Calculated properties

Q: What does r²SCAN give for ordered Ba0.5Sr1.5Ge (Pmc21, orthorhombic)?
A: The hole effective mass along a is 0.13 m₀, the effective hole mass along the crystallographic c axis is 1.2 m₀ and the effective mass of holes in the b direction is 1.9 m₀.

Task: estimate the r²SCAN result for Na2MnUN4 (sodium manganese uranium nitride) (P2/m, monoclinic).
Answer: effective mass of holes in the b direction 0.96 m₀, hole band mass in a direction inclined at 2° to [100] 1.1 m₀ and hole effective mass at 2° from the normal to the ab plane 8.7 m₀

Task: estimate the r²SCAN result for MnZn2H5 (manganese zinc hydride) (Imm2, orthorhombic).
Answer: hole effective mass along a 1.3 m₀, effective mass of holes in the b direction 5.7 m₀ and effective hole mass along the crystallographic c axis 6.6 m₀

Q: What does r2SCAN+U give for SnWF5 (tin tungsten fluoride) (C2/c, monoclinic)?
A: The effective hole mass along a direction tilted 5° from the normal to the b–c plane is 4.1 m₀, the effective mass of holes in the b direction is 10 m₀ and the hole effective mass at 5 degrees from the crystallographic c direction is 11 m₀.

Q: What does r2SCAN+rVV10 give for CsCaI2Cl (P4/mmm, tetragonal)?
A: The hole effective mass in the ab plane is 0.81 m₀ and the effective hole mass along the crystallographic c axis is 21 m₀.

Q: What does r²SCAN give for Mg4N2S (Cmcm, orthorhombic)?
A: The hole effective mass along a is 0.37 m₀, the effective mass of holes in the b direction is 6.6 m₀ and the effective hole mass along the crystallographic c axis is 33 m₀.

Task: estimate the r2SCAN+U result for Mn3O4F2 (C2/m, monoclinic).
Answer: hole effective mass along a 1.9 m₀, effective mass of holes in the b direction 4.4 m₀ and effective hole mass along the crystallographic c axis 13 m₀

Task: estimate the r2SCAN+rVV10 result for C24H38Si2 (P-1, triclinic).
Answer: hole effective mass m_h* at 10° to the [011] axis 25 m₀

Q: What does r2SCAN+U+rVV10 give for RbNiInBr6 (rubidium nickel indium bromide) (P312, trigonal)?
A: The hole effective mass in the ab plane is 2.5 m₀.

Task: estimate the r²SCAN result for CuMgF6 (copper magnesium fluoride) (P312, trigonal).
Answer: hole effective mass in the ab plane 4.2 m₀ and effective hole mass along the crystallographic c axis 3.4 m₀

Task: estimate the r2SCAN+U result for U2PuO6 (uranium plutonium oxide) (Immm, orthorhombic).
Answer: effective mass of holes in the b direction 3.2 m₀, effective hole mass along the crystallographic c axis 6.0 m₀ and hole effective mass along a 9.9 m₀

Q: What does r²SCAN give for CaEu3Nb2O9 (calcium europium niobium oxide) (P-3m1, trigonal)?
A: The hole effective mass in the ab plane is 47 m₀.

Q: What does r²SCAN give for K2Hg2IrO6 (C2/m)?
A: The hole effective mass at 10 degrees from the crystallographic c direction is 8.5 m₀ and the effective hole mass along a direction tilted 10° from the normal to the b–c plane is 26 m₀.

Task: estimate the r2SCAN+rVV10 result for Ca3In2Cl8 (calcium indium chloride) (C2/m, monoclinic).
Answer: effective hole mass along a direction tilted 9° from the normal to the b–c plane 1.6 m₀, hole effective mass at 9 degrees from the crystallographic c direction 3.0 m₀ and effective mass of holes in the b direction 9.0 m₀

Task: estimate the r²SCAN result for RaPtCm2O5 (P4/mbm).
Answer: hole effective mass in the ab plane 6.7 m₀ and effective hole mass along the crystallographic c axis 4.5 m₀

Task: estimate the r2SCAN+rVV10 result for NaAg2Br3 (sodium silver bromide) (I4/mmm, tetragonal).
Answer: hole effective mass in the ab plane 0.43 m₀